Computed values

- 3R-indium(II) selenide, -1% biaxial strain in the (0001) plane: rev-vdW-DF2 lowest optical phonon at the zone centre (negative if imaginary) 37.35 cm⁻¹, mean lattice thermal conductivity at 300 K 6.743 W/(m K), lattice thermal conductivity across the c axis at 300 K 9.401 W/(m K), lattice thermal conductivity along the c axis at 300 K 1.427 W/(m K), mean lattice thermal conductivity at 300 K with a single isotope of each element 6.870 W/(m K); vs measured: unstrained InSe (γ, R3m): thermal conductivity = 10.42 W/(m K) (in the basal plane), thermal conductivity = 8.5 W/(m K) (in the basal plane), thermal conductivity = 1.74 W/(m K) (along c)
- rhenium triboride (ReB3) [P-3m1, #164], gap: HSE06, wavelength: 193, period: 100, width: 30, height: 225: Meep, on r²SCAN wire-grid extinction ratio at 193 nm 42.4 dB, wire-grid transmittance at 193 nm 16 %
- InBa3Se4Br [I4/mcm, #140], H interstitial, in the growth that favours it most: r²SCAN+rVV10 with HSE06 band edges formation energy with Fermi level in mid gap 1.61 eV
- ScCu3S3 [R-3, #148]: r2SCAN mean electron mass 1.10 m_e
- Mo4SrBa3O16 [P1, #1]: r2SCAN electron mass (at 19° from [11−1]) 2.4 m_e, electron mass (at 18° from [1−11]) 2.5 m_e, electron mass (at 24° from [1−1−1]) 36 m_e
- Hf3Sr2O8 [C2/m, #12], Li-on-Sr substitution, in the growth that favours it most: r²SCAN with HSE06 band edges formation energy with Fermi level at valence band top (charge +1) 1.96 eV, formation energy with Fermi level at valence band top (charge 0) 2.18 eV, formation energy with Fermi level at valence band top (charge -1) 3.44 eV
- YMg2CBi [P4/mmm, #123]: r2SCAN (remark: metallic, and in good metals electrons carry most of the heat) bulk over shear modulus 1.25, longitudinal sound speed 5.23 km/s, transverse sound speed 3.26 km/s, mean sound speed 3.59 km/s, Debye temperature 392 K, minimum lattice thermal conductivity 0.88 W/(m K)
- Rh3Mg2Y [P-3m1, #164]: r2SCAN energy of formation -0.63 eV/atom
- PtLa3Sb [Pnma, #62]: r²SCAN+rVV10 states at Fermi level with spin-orbit coupling 0.69 per eV per atom
- WLuBa2O6 [Fm-3m, #225], (110)-oriented surface, 11.7 Å film: HISS density of states within about 0.2 eV of the Fermi level 0.234 states/eV per atom
- CuGa2Te3I [Cm]: r²SCAN+rVV10 volume 30.3 Å³/atom
- SC16 gallium monoarsenide: r2SCAN mean phonon frequency 170 cm-1, Debye temperature of the mean phonon frequency 326 K, widest phonon gap 0 cm-1, zero point energy 31.6 meV/atom, isochoric specific heat at 298 K 0.323 J/(g K); vs measured: GaAs (F-43m): Debye temperature = 344 K (0 K)